Simulation summary

We ran r2SCAN on tetragonal CaMnNiGe₂ in #119 and found that its Ca 3d partial density of states at the Fermi level per eV per Ca atom is 0.19, its Mn 3d partial density of states at the Fermi level per eV per Mn atom is 0.44, its Ni 3d partial density of states at the Fermi level per eV per Ni atom is 0.59, its Ge 4s partial density of states at the Fermi level per eV per Ge atom is 0.026 and its Ge 4p partial density of states at the Fermi level per eV per Ge atom is 0.28.
We ran r2SCAN on cubic Cr₄Al₁₃Ge₄ in #216 and found that its Cr 3d partial density of states at the Fermi level per eV per Cr atom is 0.44, its Al 3p partial density of states at the Fermi level per eV per Al atom is 0.090, its Ge 4s partial density of states at the Fermi level per eV per Ge atom is 0.018 and its Ge 4p partial density of states at the Fermi level per eV per Ge atom is 0.073.
We ran r2SCAN on hexagonal NdCuSn in #186 and found that its Nd 5d partial density of states at the Fermi level per eV per Nd atom is 0.28, its Cu 3d partial density of states at the Fermi level per eV per Cu atom is 0.042, its Sn 5s partial density of states at the Fermi level per eV per Sn atom is 0.002 and its Sn 5p partial density of states at the Fermi level per eV per Sn atom is 0.083.
When orthorhombic YZrZn₃ in #63 is calculated with r2SCAN, the Y 4d partial density of states at the Fermi level per eV per Y atom is 1.23, the Zr 4d partial density of states at the Fermi level per eV per Zr atom is 1.54 and the Zn 3d partial density of states at the Fermi level per eV per Zn atom is 0.018.